DFT results

r²SCAN+U run on Fe7Ca3Si6O24 in P1, No. 1 finished: stiffness coefficient c24 = 0.5 GPa, stiffness coefficient c25 = -0.5 GPa, stiffness coefficient c26 = 7.6 GPa, stiffness coefficient c34 = -0.4 GPa, stiffness coefficient c35 = 0.0 GPa, stiffness coefficient c36 = -5.9 GPa
HSE06+BSE run on WMoNaK3O8 in P3m1, No. 156, uniaxially strained by +1% along [11-20] finished: binding energy E_bind of the lowest momentum-direct exciton = 3.230 eV, refractive index at 589 nm including excitonic effects = 1.728
MACE-MPA-0 (machine-learned potential) run on ordered Ga0.625Al0.375P in Amm2, No. 38, -3% uniaxial deformation along [001], cell otherwise fixed finished: strain energy per atom = 7.265 meV/atom, uniaxial stress (+ tensile, − compressive) = -3.752 GPa
mBEEF run on Ti3Si in Cmcm, No. 63 finished: volume = 15 Å³/atom
DFT-r2SCAN run on Pu2ClF6 in Immm finished: volume = 15 Å³/atom
DFT-PBEsol run on SnO2 (tin(IV) oxide) in I4/m, No. 87 finished: E_form = -1.7 eV/atom; vs measured: SnO2 (tetragonal, P42/mnm): formation enthalpy -580.7 kJ/mol (298 K)
r²SCAN+U run on Ba2ScMoO6 in P42/mnm finished: ratio of bulk modulus to shear modulus = 1.70, longitudinal speed of sound = 6.76 km s⁻¹, vt = 3.88 km s⁻¹, mean sound speed = 4.31 km s⁻¹, Debye temp. = 535 K, κ_min = 1.4 W m-1 K-1
PET-OMAD-S (machine-learned potential) run on CaSnPbTe3 in Imm2 finished: lowest optical phonon frequency at Γ (imaginary shown as negative) = 31.85 cm^-1
DFT-HSE06 run on GaSrH5 in P21, No. 4 finished: calculated Eg (direct) = 4.251 eV
DFT-r2SCAN run on Cu3AsS in P21/m, No. 11 finished: free-carrier plasma frequency = 4.00 eV, vF,rms = 4.82 ×10⁵ m/s, ρλ = 15.8 ×10⁻¹⁶ Ω m², plasma frequency along the direction where it is lowest = 2.52 eV, largest intraband plasma frequency = 5.59 eV, ρλ product along the best axis = 8.65 ×10⁻¹⁶ Ω m²
DFT-r2SCAN run on Ti6Ni7Al16 in Fm-3m finished: √⟨u²⟩ per Cartesian component for Ti at 0 K = 0.046 Å, √⟨u²⟩ per Cartesian component for Ni at 0 K = 0.040 Å, √⟨u²⟩ per Cartesian component for Al at 0 K = 0.048 Å
r²SCAN+rVV10 run on Ga2BaPo4 in I422, No. 97 finished: E_form = -0.7 eV/atom
DFT-r2SCAN run on Ru2TaHf in P4/mmm, No. 123 finished: maximum ρλ over the transport axes = 11.2 ×10⁻¹⁶ Ω m², spin polarization of the current = 18 %
evGW0@r²SCAN run on C4H12Br4FeP in F-43m, No. 216, at p = 2 GPa finished: calculated electronic band gap = 5.3 eV
r²SCAN+rVV10 run on Cd2Cs3Br5Cl2 in I4/mmm, No. 139 finished: E(VB) − E(VB−1) = 0.00 eV
DFT-r2SCAN run on IrMnTiZr in F-43m, No. 216 finished: E_form = -0.5 eV/atom
DFT-r2SCAN run on ordered Sr0.5Ca0.5B6 in P4/mmm, No. 123 finished: volume-normalised absorption cross-section of a small spherical particle in water over 400–700 nm = 3.0 μm²/μm³, volume-normalised absorption cross-section of a small spherical particle in water over 700–1350 nm = 0.04 μm²/μm³
BLYP run on post-perovskite calcium iridate finished: elastic tensor component C33 = 307 GPa, elastic tensor component C44 = 51.2 GPa, elastic tensor component C66 = 54.5 GPa
r²SCAN+rVV10 run on Y2Se3 (diyttrium triselenide) in R-3c, No. 167 finished: calculated density = 4.83 g/cm3, cohesive energy = 5.52 eV/atom; vs measured: Y2Se3 (Fddd): density 5.13 g/cm³
r²SCAN with HSE06 band edges run on BeCd3S4 in P-43m, No. 215, Li_Be, in the growth regime where the defect forms most readily (remark: further charges may be stable) finished: defect formation energy at the valence band maximum (q = +1) = 0.83 eV, defect formation energy at the valence band maximum (q = -1) = 1.40 eV
rMS-RPBEl run on Cd2SnPbP3As in P1 finished: calculated electronic band gap = 0.0 eV
r²SCAN+D3(BJ) run on PtSnS2Se2 in Cm, No. 8, isolated sheet, 4 layers thick finished: energy of cleavage = 0.4 J/m^2
r²SCAN+rVV10 run on AuIBr3 in P1 finished: density of states at the Fermi level = 0.086 per eV per atom
HSEsol+SOC run on ZrHf2S3Se3 in P31m, No. 157, isolated sheet, 1-layer finished: CBM effective mass = 0.40 mₑ